Compound, Space group, Case, Functional, Result
Rh2Ni2Mg3In, Fmmm, (100)-plane biaxial strain: +3%, MS-PBEl, N(E) within ~0.2 eV of EF 0.269 states/eV per atom; strain energy per atom 14.32 meV per atom; mean in-plane normal stress in the tension-positive convention 5.362 GPa
Cr2P5O16, P2/c, "(100) surface, ending in half a plane of O over half a plane of O and O, from the bulk band edges", r²SCAN, surface ionization potential (IP) 8.06 eV
Mg2TiIr5B2, P4/mbm, "neutral Ir monovacancy, 8j site at (0.07, 0.22, 0.5), Ir-rich conditions", r²SCAN, energy of formation 2.51 eV
Ag12ZnAl3, P4/mmm, -, r²SCAN, Ag 4d PDOS per atom integrated over occupied states 9.8; DOS-weighted average of E − EF over occupied Ag 4d states -5.24 eV; Zn 3d PDOS per atom integrated over occupied states 10; DOS-weighted average of E − EF over occupied Zn 3d states -7.73 eV; Al 3p PDOS per atom integrated over occupied states 2.6; DOS-weighted average of E − EF over occupied Al 3p states -3.49 eV
SrLaInO4, Pca21, "Zr at the La position, in the growth regime where the defect forms most readily", r2SCAN with HSE06 band edges, E_form (EF at midgap) 0.76 eV
Mg7Pd, R-3m, -, r²SCAN, density of states at the Fermi level 0.29 per eV per atom
Mg2SiO4, P-3m1, -2.25% [1-100] uniaxial strain, GGA-PBEsol, median optical transition energy 11.87 eV; strain energy per atom 2.630 meV per atom; uniaxial stress σ (positive in tension) -3.463 GPa
ordered ZnSe0.25S0.75, P-43m, -, r²SCAN, E_hull 8 meV per atom; atomization energy per atom 3.10 eV per atom; density 4.46 g cm⁻³